{"compound": "glassy Si0.11Se0.89", "method": "r2SCAN+rVV10", "remark": "a learned potential made the glass", "S_vib at T = 300 K [k_B per atom]": 5.00, "energy of zero-point motion [meV per atom]": 29.2}
{"compound": "glassy hafnium silicon oxynitride (Si/(Hf+Si) = 0.5, N/(N+O) = 0.5)", "method": "r2SCAN+rVV10", "remark": "a learned potential made the glass", "S_vib at T = 300 K [k_B per atom]": 1.95, "energy of zero-point motion [meV per atom]": 88.1}